First-principles data

We ran r2SCAN meta-GGA on Mn2InCr3Se8 (R-3m) and found that its site moments (Mn) is 4.25 μB, its site moments (In) is 0.06 μB and its site moments (Cr) is 3.05 μB. We ran DFT (PBEsol) on Cs2SnIClBr2 (Pm) (remark: doubtful: the gap is so narrow that the bands may be inverted) and found that its mean electron effective mass is 1.14 electron masses. We ran r2SCAN meta-GGA on tetragonal CoNiPt4 (P4/mmm, #123) and found that its electrons per atom (filled shells, Co 3d) is 7.6, its band centre from the Fermi level (filled shells, Co 3d) is -2.87 eV, its electrons per atom (filled shells, Ni 3d) is 8.7, its band centre from the Fermi level (filled shells, Ni 3d) is -2.36 eV, its electrons per atom (filled shells, Pt 5d) is 9.0 and its band centre from the Fermi level (filled shells, Pt 5d) is -3.51 eV. We ran r2SCAN+rVV10 on orthorhombic Sr3YTe4 (Cmmm, #65) and found that its states at Fermi level with spin-orbit coupling is 0.30 per eV per atom. We ran r2SCAN+rVV10 on caoxite (CaC2O4·3H2O) and found that its vibrational free energy (50 K) is 179 meV/atom, its vibrational free energy (100 K) is 178 meV/atom, its vibrational free energy (200 K) is 171 meV/atom, its vibrational free energy (298 K) is 159 meV/atom, its vibrational free energy (600 K) is 98 meV/atom and its vibrational free energy (1000 K) is -25 meV/atom. We ran r2SCAN meta-GGA on the (001) surface of orthorhombic ordered BaMg0.125Zn1.875O3 (Fmm2, #42) and found that its surface energy is 0.97 J/m². We ran r2SCAN+rVV10 on monoclinic Rb2MgNpS4 (P2/m, #10) and found that its hole mass (at 5° from a) is 2.0 m_e, its hole mass (along b) is 2.5 m_e and its hole mass (at 5° from the normal to the ab plane) is 8.1 m_e. We ran r2SCAN shifted to the HSE06 gap+SOC on orthorhombic Cs2BiWO4(PO4) (Ibca, #73) and found that its refractive index at 589 nm (along a) is 1.86, its refractive index at 589 nm (along b) is 1.88 and its refractive index at 589 nm (along c) is 1.83.